Formula  Space group  Functional  Result
ZrNbP2  R3m  MACE-MPA-0 (machine-learned potential)  volume of the conventional unit cell (hexagonal axes) 204.5 Å³; number of formula units Z 3
ZnCdSe2  P-4m2  rVV10+SOC  unit-cell volume (8 atoms) 213.5 Å³
Ga3Al2N4Sb  R3m  HISS  cell volume V (hexagonal axes, Z = 3) 417.6 Å³
InGa2Al3P6  P31m  MACE-MPA-0 (machine-learned potential)  cell volume V 261.2 Å³; number of formula units Z 1
PdAuSn8  C222  MACE-MPA-0 (machine-learned potential)  cell volume V (20 atoms) 507.9 Å³; volume per atom 25.40 Å³
C12H8N4O2  C2/m  r²SCAN+D3(BJ)  unit-cell volume (Z = 2) 488.7 Å³
CsSiHTeSe  Cm  r²SCAN+rVV10  cell volume 304.3 Å³; number of formula units Z 2; volume per atom 30.43 Å³
La2PtSn2  C2/m  PET-OMAD-S (machine-learned potential)  volume of the conventional unit cell 527.5 Å³; number of atoms in the cell 20
hcp Cu  P63/mmc  PBEsol  cell volume V (2 atoms) 22.73 Å³
MgZn2S3  P3m1  PBEsol  cell volume V (Z = 1) 121.7 Å³
HfZn3Ga3  R-3m  HSEsol  unit cell volume (hexagonal axes, Z = 3) 369.2 Å³
MnIrBr6  R-3  vdW-DF-cx  cell volume V (hexagonal axes) 564.1 Å³; number of formula units Z 3
Ga2InP2As  Imm2  PBEsol  unit cell volume 270.6 Å³; number of formula units Z 2
orthorhombic Cu3Ge  -  PET-OMAD-S (machine-learned potential)  volume of the unit cell 97.68 Å³; number of formula units Z 2; volume per atom 12.21 Å³
Ru2NiSi6  P-3m1  LDA  cell volume V (Z = 1) 126.2 Å³
AgNaO  P4/mmm  PBEsol  volume of the unit cell 46.13 Å³; number of formula units Z 1
ReRuRhGe  F-43m  HSE12  unit cell volume (Z = 4) 223.6 Å³
L12 TaRh3  -  LDA  unit cell volume (4 atoms) 55.76 Å³
Pb4GeSi7  P3m1  PBEsol  unit cell volume 304.8 Å³; number of atoms in the cell 12
alpha-cristobalite SiO2  P41212  MACE-MPA-0 (machine-learned potential)  unit cell volume (12 atoms) 186.1 Å³
U3Si2  P4/mbm  r2SCAN  cell volume V (10 atoms) 218.9 Å³
WHfO4  Cmmm  LDA  unit cell volume (Z = 2) 138.7 Å³
SrMoWS6  C2/m  HSE06  unit cell volume (36 atoms) 850.0 Å³; volume per atom 23.61 Å³
Pb3SeOI2  Cm  SevenNet-0 (machine-learned potential)  cell volume V (Z = 2) 494.6 Å³; volume per atom 35.33 Å³